baddeleyite (ZrO2), Y_{Zr}-Mg_{Zr} pair by PBE0 (remark: the host may rearrange around Mg_Zr(+1)) => association energy for (Mg_{Zr}-Y_{Zr}) (q = 0) from Mg_{Zr} (q = +1) + Y_{Zr} (q = -1) (> 0 is attractive) 0.64 eV